Within r²SCAN+rVV10, LiNbOCl₄ (C2) is found to have a magnetic moment per formula unit of 0.00 μB.
K₆Mn₇O₁₄ (R-3) was studied in r2SCAN (remark: another spin order may be lower), where its net magnetic moment equals 27.0 μB/formula unit.